We ran r²SCAN+U on CsAgPuCl5 in C2/c and found that its enthalpy of formation is -1.9 eV atom⁻¹.

When rhombohedral ZnYAsO in R-3m is calculated with r²SCAN+D3(BJ)-ATM, the enthalpy of formation is -2.1 eV atom⁻¹.

When trigonal In9AgNi5 in P31m is calculated with MACE-MPA-0 (machine-learned potential), the enthalpy of formation is -0.1 eV atom⁻¹.

We ran hybrid DFT (HSE06) on tetragonal Rh2IrHf in P4/mmm (remark: doubtful: it includes the strain energy of another functional's geometry) and found that its enthalpy of formation is -0.9 eV atom⁻¹.

We ran DFT (PBEsol) on tetragonal Au4Al3Ca in P4/mmm and found that its enthalpy of formation is -0.4 eV atom⁻¹.

We ran PET-OMat-S (machine-learned potential) on tetragonal Pt4CrV3 in I4/mmm and found that its enthalpy of formation is -0.5 eV atom⁻¹.

When tetragonal V5S2 in I4/mmm is calculated with DFT (LDA) (remark: doubtful: it includes the strain energy of another functional's geometry), the enthalpy of formation is -0.7 eV atom⁻¹.

We ran r²SCAN+D3(BJ) on rhombohedral C6H18B3Cl6N3Ge3 in R3c and found that its enthalpy of formation is -0.6 eV atom⁻¹.

When orthorhombic InCa3As3 in Pnma is calculated with r²SCAN+rVV10, the enthalpy of formation is -1.2 eV atom⁻¹.

When trigonal InB3P2Sb2 in P3m1 is calculated with r²SCAN+D3(BJ)-ATM, the enthalpy of formation is 0.2 eV atom⁻¹.

We ran DFT (LDA) on YBiO2I2 in P4mm (remark: doubtful: it includes the strain energy of another functional's geometry) and found that its enthalpy of formation is -2.3 eV atom⁻¹.

We ran TM on monoclinic CdMg2Se3 in Cc and found that its enthalpy of formation is -1.0 eV atom⁻¹.